* MnPdP (space group P4/nmm): r²SCAN+rVV10 (remark: doubtful) volume of the unit cell (6 atoms) 89.34 Å³, volume per atom 14.89 Å³
* NaBO₂ (space group R3̄c): HSE volume of the unit cell (hexagonal axes, 72 atoms) 1259 Å³, volume per atom 17.49 Å³
* Mg₂PdO₄ (space group Cmmm): LDA volume of the unit cell (14 atoms) 149.0 Å³
* Mn₃Co₃AsP₂ (space group P6̄2m): PET-OMat-S (machine-learned potential) volume of the unit cell 107.2 Å³, number of formula units Z 1
* CoRhAl4 (space group R-3m): PET-OMat-S (machine-learned potential) volume of the unit cell (hexagonal axes, Z = 3) 288.0 Å³
* HfMoMn4Al2 (space group P4/mmm): r²SCAN volume of the unit cell (8 atoms) 120.9 Å³
* KCdCl3 (space group Pm-3m): MACE-MPA-0 (machine-learned potential) volume of the unit cell 146.2 Å³, number of atoms in the cell 5
* Pb₃Zn₄Se₇ (space group Cm): PBE0 volume of the unit cell 809.2 Å³, number of formula units Z 2, volume per atom 28.90 Å³
* MoSnS₂Se₂ (space group Pm): rVV10 volume of the unit cell (Z = 1) 142.0 Å³, volume per atom 23.66 Å³
* Zr3S2 (space group Fmmm): PET-MAD-S 1.6 (machine-learned potential) volume of the unit cell (20 atoms) 392.7 Å³
* baddeleyite-type TiO2 (space group P21/c): r²SCAN volume of the unit cell (12 atoms) 116.4 Å³
* MnFePt (space group Cm): GGA-PBE volume of the unit cell 79.75 Å³, number of formula units Z 2